* RhSn₂Y (Cmcm, no. 63): r²SCAN 4d-projected local density of states at the Fermi level per eV per yttrium atom 0.46, 4d-projected local density of states at the Fermi level per eV per rhodium atom 0.42, 5s-projected local density of states at the Fermi level per eV per tin atom 0.072, 5p-projected local density of states at the Fermi level per eV per tin atom 0.20
* BaGaZn₂ (R3̄m, no. 166): r²SCAN 5d-projected local density of states at the Fermi level per eV per barium atom 1.46, 3d-projected local density of states at the Fermi level per eV per zinc atom 0.011, 4s-projected local density of states at the Fermi level per eV per gallium atom 0.047, 4p-projected local density of states at the Fermi level per eV per gallium atom 0.50
* Mn2GaAl (Pmmm): r²SCAN 3d-projected local density of states at the Fermi level per eV per manganese atom 0.40, 4s-projected local density of states at the Fermi level per eV per gallium atom 0.006, 4p-projected local density of states at the Fermi level per eV per gallium atom 0.21, 3p-projected local density of states at the Fermi level per eV per aluminum atom 0.19
* Ge₂RhU (Immm, no. 71): r²SCAN 6d-projected local density of states at the Fermi level per eV per uranium atom 0.37, 5f-projected local density of states at the Fermi level per eV per uranium atom 1.37, 4d-projected local density of states at the Fermi level per eV per rhodium atom 0.35, 4s-projected local density of states at the Fermi level per eV per germanium atom 0.024, 4p-projected local density of states at the Fermi level per eV per germanium atom 0.20
* InNi₄Zn (C2/m, no. 12): r²SCAN 3d-projected local density of states at the Fermi level per eV per nickel atom 0.82, 3d-projected local density of states at the Fermi level per eV per zinc atom 0.015, 5s-projected local density of states at the Fermi level per eV per indium atom 0.079, 5p-projected local density of states at the Fermi level per eV per indium atom 0.24
* BaGa₂IrZn (P4/mmm, no. 123): r²SCAN 5d-projected local density of states at the Fermi level per eV per barium atom 1.39, 5d-projected local density of states at the Fermi level per eV per iridium atom 0.66, 3d-projected local density of states at the Fermi level per eV per zinc atom 0.010, 4s-projected local density of states at the Fermi level per eV per gallium atom 0.019, 4p-projected local density of states at the Fermi level per eV per gallium atom 0.36
* GePd₂PuSi (I4mm, no. 107): r²SCAN 6d-projected local density of states at the Fermi level per eV per plutonium atom 0.59, 5f-projected local density of states at the Fermi level per eV per plutonium atom 2.00, 4d-projected local density of states at the Fermi level per eV per palladium atom 0.35, 4s-projected local density of states at the Fermi level per eV per germanium atom 0.037, 4p-projected local density of states at the Fermi level per eV per germanium atom 0.36, 3p-projected local density of states at the Fermi level per eV per silicon atom 0.34
* B₈NiRh₁₈Zn₁₀ (P4/mbm, no. 127): r²SCAN 3d-projected local density of states at the Fermi level per eV per nickel atom 0.94, 4d-projected local density of states at the Fermi level per eV per rhodium atom 0.39, 3d-projected local density of states at the Fermi level per eV per zinc atom 0.008, 2p-projected local density of states at the Fermi level per eV per boron atom 0.10
* AgBa₄Ga₃ (Pmm2, no. 25): r²SCAN 5d-projected local density of states at the Fermi level per eV per barium atom 0.91, 4d-projected local density of states at the Fermi level per eV per silver atom 0.073, 4s-projected local density of states at the Fermi level per eV per gallium atom 0.023, 4p-projected local density of states at the Fermi level per eV per gallium atom 0.96
* AuFNi (Cmc2₁, no. 36): r²SCAN 3d-projected local density of states at the Fermi level per eV per nickel atom 0.54, 5d-projected local density of states at the Fermi level per eV per gold atom 0.070, 2p-projected local density of states at the Fermi level per eV per fluorine atom 0.039
* Ta₇W (R3̄m, no. 166): r²SCAN 5d-projected local density of states at the Fermi level per eV per tantalum atom 0.99, 5d-projected local density of states at the Fermi level per eV per tungsten atom 0.70
* hexagonal Mn₃Sn: r²SCAN 3d-projected local density of states at the Fermi level per eV per manganese atom 0.71, 5s-projected local density of states at the Fermi level per eV per tin atom 0.035, 5p-projected local density of states at the Fermi level per eV per tin atom 0.31
* PdSe₂ (palladium diselenide) (Pnnm, no. 58): r²SCAN 4d-projected local density of states at the Fermi level per eV per palladium atom 0.65, 4p-projected local density of states at the Fermi level per eV per selenium atom 0.49
* CaFe₅P₃ (Cmcm, no. 63): r²SCAN 3d-projected local density of states at the Fermi level per eV per calcium atom 0.18, 3d-projected local density of states at the Fermi level per eV per iron atom 0.54, 3p-projected local density of states at the Fermi level per eV per phosphorus atom 0.12
* B₆Ta₂V (P6/mmm, no. 191): r²SCAN 5d-projected local density of states at the Fermi level per eV per tantalum atom 0.44, 3d-projected local density of states at the Fermi level per eV per vanadium atom 1.19, 2p-projected local density of states at the Fermi level per eV per boron atom 0.078
* Au12In3Sn (Pmm2): r²SCAN 5d-projected local density of states at the Fermi level per eV per gold atom 0.084, 5s-projected local density of states at the Fermi level per eV per indium atom 0.14, 5p-projected local density of states at the Fermi level per eV per indium atom 0.35, 5s-projected local density of states at the Fermi level per eV per tin atom 0.13, 5p-projected local density of states at the Fermi level per eV per tin atom 0.39
* YScPd6 (P4/mmm): r²SCAN 4d-projected local density of states at the Fermi level per eV per yttrium atom 0.37, 3d-projected local density of states at the Fermi level per eV per scandium atom 0.33, 4d-projected local density of states at the Fermi level per eV per palladium atom 0.35
* Mn₂PdZn₉ (C2/m, no. 12): r²SCAN 3d-projected local density of states at the Fermi level per eV per manganese atom 0.79, 4d-projected local density of states at the Fermi level per eV per palladium atom 0.15, 3d-projected local density of states at the Fermi level per eV per zinc atom 0.010
* Ac2BiNiO6 (C2/m): r²SCAN+U 6s-projected local density of states at the Fermi level per eV per bismuth atom 0.32, 6p-projected local density of states at the Fermi level per eV per bismuth atom 0.002, 3d-projected local density of states at the Fermi level per eV per nickel atom 0.094, 6d-projected local density of states at the Fermi level per eV per actinium atom 0.008, 5f-projected local density of states at the Fermi level per eV per actinium atom 0.009, 2p-projected local density of states at the Fermi level per eV per oxygen atom 0.13
* Ga₅Sn (Immm, no. 71): r²SCAN 4s-projected local density of states at the Fermi level per eV per gallium atom 0.079, 4p-projected local density of states at the Fermi level per eV per gallium atom 0.35, 5s-projected local density of states at the Fermi level per eV per tin atom 0.061, 5p-projected local density of states at the Fermi level per eV per tin atom 0.50
* BaSbSn (P4/nmm, no. 129): r²SCAN+rVV10 5d-projected local density of states at the Fermi level per eV per barium atom 0.22, 5s-projected local density of states at the Fermi level per eV per tin atom 0.053, 5p-projected local density of states at the Fermi level per eV per tin atom 0.46, 5s-projected local density of states at the Fermi level per eV per antimony atom 0.004, 5p-projected local density of states at the Fermi level per eV per antimony atom 0.52
* Nb₂InC (niobium indium carbide) (R3m, no. 160): r²SCAN 4d-projected local density of states at the Fermi level per eV per niobium atom 0.79, 5s-projected local density of states at the Fermi level per eV per indium atom 0.008, 5p-projected local density of states at the Fermi level per eV per indium atom 0.11, 2p-projected local density of states at the Fermi level per eV per carbon atom 0.057
* BaIrInSn (R3m): r²SCAN 5d-projected local density of states at the Fermi level per eV per barium atom 0.51, 5d-projected local density of states at the Fermi level per eV per iridium atom 0.64, 5s-projected local density of states at the Fermi level per eV per indium atom 0.036, 5p-projected local density of states at the Fermi level per eV per indium atom 0.46, 5s-projected local density of states at the Fermi level per eV per tin atom 0.044, 5p-projected local density of states at the Fermi level per eV per tin atom 0.45
* O₆Sr₂TaTi (P4/mmm, no. 123): r²SCAN+U 4d-projected local density of states at the Fermi level per eV per strontium atom 0.019, 3d-projected local density of states at the Fermi level per eV per titanium atom 0.78, 5d-projected local density of states at the Fermi level per eV per tantalum atom 0.36, 2p-projected local density of states at the Fermi level per eV per oxygen atom 0.021
* Al₄Ba₃Ga₂ (C2/m, no. 12): r²SCAN 5d-projected local density of states at the Fermi level per eV per barium atom 0.67, 4s-projected local density of states at the Fermi level per eV per gallium atom 0.026, 4p-projected local density of states at the Fermi level per eV per gallium atom 0.34, 3p-projected local density of states at the Fermi level per eV per aluminum atom 0.41
* MoV₆ (R3̄, no. 148): r²SCAN 3d-projected local density of states at the Fermi level per eV per vanadium atom 1.28, 4d-projected local density of states at the Fermi level per eV per molybdenum atom 0.46
* CuHfPd₆ (P4/mmm, no. 123): r²SCAN 5d-projected local density of states at the Fermi level per eV per hafnium atom 0.33, 4d-projected local density of states at the Fermi level per eV per palladium atom 0.67, 3d-projected local density of states at the Fermi level per eV per copper atom 0.24
* Zr2AsTe (P63/mmc): r²SCAN 4d-projected local density of states at the Fermi level per eV per zirconium atom 0.71, 4s-projected local density of states at the Fermi level per eV per arsenic atom 0.002, 4p-projected local density of states at the Fermi level per eV per arsenic atom 0.057, 5s-projected local density of states at the Fermi level per eV per tellurium atom 0.011, 5p-projected local density of states at the Fermi level per eV per tellurium atom 0.10
* IrO₆Sr₂Ti (C2/m, no. 12): r²SCAN 4d-projected local density of states at the Fermi level per eV per strontium atom 0.035, 3d-projected local density of states at the Fermi level per eV per titanium atom 0.049, 5d-projected local density of states at the Fermi level per eV per iridium atom 1.53, 2p-projected local density of states at the Fermi level per eV per oxygen atom 0.19
* Cu₄Ge₄Hf₃ (Immm, no. 71): r²SCAN 5d-projected local density of states at the Fermi level per eV per hafnium atom 1.01, 3d-projected local density of states at the Fermi level per eV per copper atom 0.096, 4s-projected local density of states at the Fermi level per eV per germanium atom 0.019, 4p-projected local density of states at the Fermi level per eV per germanium atom 0.14
* CuFeLaNi₃ (P6̄m2, no. 187): r²SCAN 5d-projected local density of states at the Fermi level per eV per lanthanum atom 0.47, 4f-projected local density of states at the Fermi level per eV per lanthanum atom 0.079, 3d-projected local density of states at the Fermi level per eV per iron atom 0.76, 3d-projected local density of states at the Fermi level per eV per nickel atom 0.49, 3d-projected local density of states at the Fermi level per eV per copper atom 0.14
* AuPbY (F4̄3m, no. 216): r²SCAN 4d-projected local density of states at the Fermi level per eV per yttrium atom 0.070, 5d-projected local density of states at the Fermi level per eV per gold atom 0.004, 6s-projected local density of states at the Fermi level per eV per lead atom 0.00, 6p-projected local density of states at the Fermi level per eV per lead atom 0.020